1. Zr2Ru6B in Fm-3m: DFT (r2SCAN) calculated density 10.28 g/cm³, crystal binding energy relative to isolated atoms 6.54 eV per atom, DOS at the Fermi level 0.98 per eV per atom
2. Pd2Pb13Bi2 in I4/mmm: DFT (r2SCAN) calculated density 11.09 g/cm³, decomposition energy (negative if stable) 43 meV/atom, crystal binding energy relative to isolated atoms 2.95 eV per atom, DOS at the Fermi level 0.53 per eV per atom
3. Ca3GeSe4 in R3m: r2SCAN+rVV10 calculated density 4.13 g/cm³, decomposition energy (negative if stable) 16 meV/atom, crystal binding energy relative to isolated atoms 4.49 eV per atom
4. LaAu2Tl in Fm-3m: DFT-PBE calculated density 12.43 g/cm³, decomposition energy (negative if stable) 7 meV/atom, crystal binding energy relative to isolated atoms 3.69 eV per atom, DOS at the Fermi level 0.56 per eV per atom